According to r2SCAN, CsTaB₂O₆ (space group Pmn2₁, No. 31) has a me*[010] of 0.54 m_e, a me*[001] of 0.89 m_e and a me*[100] of 1.3 m_e.
According to r2SCAN+U, LiCaMnF₆ (space group C2/c, No. 15) has an effective electron mass at 28° to the a* axis of 14 m_e and an electron effective mass along [10−1] of 38 m_e.
According to r2SCAN, PbAsO₂F (space group Cmcm, No. 63) has a me*[001] of 0.35 m_e, a me*[100] of 0.42 m_e and a me*[010] of 2.0 m_e.
According to r2SCAN+rVV10, C₁₅H₁₅Hf (space group P6₃/m, No. 176) has an electron eff. mass (ab plane) of 3.9 m_e and a me*[001] of 7.7 m_e.
At the r2SCAN level, PdGeS (space group Pca21) shows a me*[001] of 0.15 m_e, a me*[100] of 0.17 m_e and a me*[010] of 0.24 m_e.
According to r2SCAN, CaCuGeO₄·H₂O (space group P2₁/c, No. 14) has an effective electron mass at 13° to the [101] direction of 8.2 m_e and an effective electron mass at 17° to the [10−1] direction of 43 m_e.
At the r2SCAN level, KNb₃O₆(SeO₃)₂ (space group Pbcm, No. 57) shows a me*[001] of 0.50 m_e, a me*[100] of 9.3 m_e and a me*[010] of 16 m_e.
At the r2SCAN+rVV10 level, arsenic dioxide (space group P-1, No. 2) shows an electron effective mass at 16° from the normal to the ab plane of 0.66 m_e, an effective mass of electrons at an angle of 16° to the crystallographic b axis of 1.5 m_e and an electron effective mass along a direction 2° from [100] of 2.3 m_e.
At the r2SCAN level, aragonite-type lead carbonate shows a me*[010] of 0.56 m_e, a me*[001] of 0.58 m_e and a me*[100] of 0.88 m_e.
According to r2SCAN, Cs2ZrAs2O6 (space group P-3m1) has an electron eff. mass (ab plane) of 1.1 m_e and a me*[001] of 2.9 m_e.
According to r2SCAN+U, IrV3O9 (space group C2/c) has an electron effective mass along [10−1] of 1.6 m_e, a me*[010] of 3.2 m_e and an effective electron mass at 22° to the [101] direction of 5.2 m_e.
At the r2SCAN+rVV10 level, ZnSeO3·H2O (space group P21/c) shows an electron effective mass at 16° from the c axis of 3.8 m_e and a conduction-band effective mass normal to that direction of 5.1 m_e.
According to r2SCAN, Li4YTaO6 (space group C2) has an effective electron mass at 6° to the [101] direction of 1.2 m_e, a me*[010] of 1.3 m_e and an effective electron mass at 9° to the [10−1] direction of 2.1 m_e.
At the r2SCAN level, Ca₃Cu₃(AsO₄)₄ (space group C2, No. 5) shows a me*[010] of 4.4 m_e and an effective electron mass at 16° to the a* axis of 11 m_e.
At the r2SCAN+U level, Cs₅CdNi₄F₁₅ (space group P6₃/mmc, No. 194) shows an electron eff. mass (ab plane) of 14 m_e.
At the r2SCAN level, NaMoO2(PO4) (space group P21/c) shows an electron effective mass along a direction 4° from [100] of 5.2 m_e, a me*[010] of 19 m_e and an electron effective mass at 4° from the normal to the ab plane of 22 m_e.
According to r2SCAN+rVV10, KCaYBr₆ (space group P-31c, No. 163) has an electron eff. mass (ab plane) of 3.8 m_e and a me*[001] of 15 m_e.
At the r2SCAN level, La₅Re₂O₁₂ (space group C2/m, No. 12) shows a me*[010] of 2.7 m_e and a me*[100] of 5.8 m_e.
According to r2SCAN, SrCuTeF (space group P4/nmm) has an electron eff. mass (ab plane) of 0.26 m_e and a me*[001] of 1.3 m_e.
According to r2SCAN+rVV10, PuSnCl₅ (space group P2₁/m, No. 11) has a me*[010] of 4.5 m_e.
According to r2SCAN+rVV10, KNaPdTe2 (space group Cmc21) has a me*[100] of 0.24 m_e, a me*[001] of 1.3 m_e and a me*[010] of 4.4 m_e.
According to r2SCAN+rVV10, BiAs₃Se₆ (space group P2₁/m, No. 11) has a me*[010] of 0.13 m_e, an effective electron mass at 9° to the a* axis of 0.38 m_e and an electron effective mass at 9° from the c axis of 1.4 m_e.
According to r2SCAN+rVV10, RuBrCl5 (space group C2/c) has an electron effective mass along [101] of 5.9 m_e, a me*[010] of 9.9 m_e and an effective electron mass at 18° to the [10−1] direction of 42 m_e.
According to r2SCAN+rVV10, Cs₂PaS₃ (space group C2/m, No. 12) has an electron effective mass along a direction 9° from [100] of 3.2 m_e, an electron effective mass at 9° from the normal to the ab plane of 3.6 m_e and a me*[010] of 5.7 m_e.